When La6PdAg2 (Amm2, no. 38) is calculated with r²SCAN, the worst-axis resistivity scaling figure of merit ρ_0 × λ is 40.1 ×10⁻¹⁶ Ω m² and the spin polarization of the current is 13 %.
When C6H8CuN10O2 (P21/c, no. 14) is calculated with r²SCAN+rVV10, the copper site moment is 0.69 μB and the oxygen site moment is 0.05 μB.
We ran CAM-B3LYP on Cs2K2Cd4AsP3 (Cm, no. 8) and found that its cell volume per atom is 31 Å^3/atom.
We ran r²SCAN on a random substitutional alloy of Sr0.75Ba0.25Gd2O4 (Pnma, no. 62) and found that its cell volume per atom is 15 Å^3/atom.
When Ba3Ir2O9 (R-3c) is calculated with r²SCAN, the cell volume per atom is 15 Å^3/atom.
We ran r²SCAN and r²SCAN+rVV10 on Sr2MgP2 (Cmc21, no. 36) (remark: signs depend on the cell's orientation) and found that its ionic contribution to the electro-optic coefficient r23 is 1.04 pm/V, its ionic contribution to the electro-optic coefficient r33 is -1.40 pm/V, its ionic contribution to the electro-optic coefficient r42 is 0.82 pm/V, its ionic contribution to the electro-optic coefficient r13 is 0.53 pm/V and its ionic contribution to the electro-optic coefficient r51 is 0.11 pm/V.
We ran r²SCAN on Y10Ga3Bi3 (P-62m, no. 189) and found that its net spin magnetisation including spin-orbit coupling is 1.14 μB per formula unit.
When Pt3B2 (R-3c) is calculated with r²SCAN, the electric field gradient V_zz at B is 1.17 ×10²¹ V/m², the asymmetry parameter η of the B EFG tensor is 0.00, the size of the B NMR quadrupolar coupling C_Q is 1.15 MHz and the highest ν_NQR(B) is 0.574 MHz.